Simulation summary

Cu2ZnGeS4(110) covered by Te(10-10)
functional: r²SCAN+rVV10
work of separation (WoS): 0.446 J/m^2
shortest interatomic distance across the interface: 2.50 Å
interface dipole: -0.749 eV

C<sub>12</sub>H<sub>7</sub>ClFN<sub>3</sub> (P-1)
functional: r²SCAN+rVV10 shifted to the HSE06 gap
static refractive index n(0): 1.93
electronic contribution to the dielectric constant: 3.74
n(589 nm): 2.05
optical anisotropy Δn in the long-wavelength limit: 0.779
optical anisotropy Δn (589 nm): 0.987
energy at which direct absorption first reaches 1 per micrometre: 3.35 eV